DFT results

With r2SCAN, quasi-harmonic to first order, at constant pressure, with the electrons' part, if any, we obtain for MoRu3 [P-6m2] a heat capacity at constant pressure at room temperature (r2SCAN) of 98.0 J/(mol K).
Calculations on orthorhombic ErIrGe$_2$ [Immm] with r2SCAN, quasi-harmonic to first order, at constant pressure, with the electrons' part, if any yield a heat capacity at constant pressure at room temperature (r2SCAN) of 97.2 J/(mol K).
Calculations on GaO [Pnnm] with r2SCAN+rVV10, quasi-harmonic to first order, at constant pressure, with the electrons' part, if any yield a heat capacity at constant pressure at room temperature (r2SCAN) of 38.8 J/(mol K).
Calculations on TbNbO4 [P2/c] with r2SCAN, quasi-harmonic to first order, at constant pressure, with the electrons' part, if any yield a heat capacity at constant pressure at room temperature (r2SCAN) of 115.2 J/(mol K).
Calculations on cubic DyMg$_3$ [Fm$\bar{3}$m] with r2SCAN, quasi-harmonic to first order, at constant pressure, with the electrons' part, if any yield a heat capacity at constant pressure at room temperature (r2SCAN) of 97.2 J/(mol K).
Calculations on monoclinic ordered Mg$_{0.25}$Zn$_{0.75}$O [Cm] with r2SCAN, quasi-harmonic to first order, at constant pressure, with the electrons' part, if any yield a heat capacity at constant pressure at room temperature (r2SCAN) of 39.2 J/(mol K).
Calculations on monoclinic YAgO$_2$ [P2$_1$/c] with r2SCAN, quasi-harmonic to first order, at constant pressure, with the electrons' part, if any yield a heat capacity at constant pressure at room temperature (r2SCAN) of 86.4 J/(mol K).
Calculations on orthorhombic Zr$_3$Cu$_4$Si$_4$ [Immm] with r2SCAN, quasi-harmonic to first order, at constant pressure, with the electrons' part, if any yield a heat capacity at constant pressure at room temperature (r2SCAN) of 255 J/(mol K).
With r2SCAN, quasi-harmonic to first order, at constant pressure, with the electrons' part, if any, we obtain for corundum-type Mg$_4$Nb$_2$O$_9$ a heat capacity at constant pressure at room temperature (r2SCAN) of 282 J/(mol K).
Experimentally, ZnO (zincite, P63mc) has a heat capacity of 40.25 J/(mol K) (298 K). With r2SCAN, quasi-harmonic to first order, at constant pressure, with the electrons' part, if any, we obtain for rock-salt ZnO [Fm-3m] a heat capacity at constant pressure at room temperature (r2SCAN) of 44.0 J/(mol K).
Calculations on monoclinic SrLaMgRuO6 [Pc] with r2SCAN, quasi-harmonic to first order, at constant pressure, with the electrons' part, if any yield a heat capacity at constant pressure at room temperature (r2SCAN) of 200 J/(mol K).
Calculations on MgZr2O5 [Cmcm] with r2SCAN, quasi-harmonic to first order, at constant pressure, with the electrons' part, if any yield a heat capacity at constant pressure at room temperature (r2SCAN) of 153.6 J/(mol K).